## RbH5P2O8 (rubidium pentahydrogen bis(phosphate)) (C2/c, no. 15), electrons
r2SCAN with spin–orbit coupling results
thermopower S with 1e+18 carriers/cm³ at 600 K: -498 μV K⁻¹
thermopower S with 1e+19 carriers/cm³ at 600 K: -302 μV K⁻¹
thermopower S with 1e+20 carriers/cm³ at 600 K: -127 μV K⁻¹

## Bi2NiMnO6 (bismuth nickel manganese oxide) (P21/c, no. 14)
r2SCAN+U results
total magnetic moment per atom: 0.50 μB/atom
observed: Bi2NiMnO6 (monoclinic double perovskite, C2): saturation moment per atom 0.41 μB (ceramic, 5 K, magnetic hysteresis loop)

## Ag(C8H6ON4S)(PF6) (Cm, no. 8)
r2SCAN+rVV10 results
S 3p PDOS per atom integrated over occupied states: 2.7
occupied S 3p band centre relative to the VBM: -6.04 eV
F 2p PDOS per atom integrated over occupied states: 5.6
occupied F 2p band centre relative to the VBM: -5.76 eV

## MgZn4Co6O16 (Cm, no. 8)
r2SCAN+U results
main component Vzz of the EFG tensor at Mg: -2.77 ×10²¹ V/m²
EFG asymmetry parameter η at the Mg site: 0.32
Mg quadrupolar coupling constant CQ (absolute value): 13.3 MHz
maximum magnesium nuclear quadrupole resonance (NQR) frequency: 3.92 MHz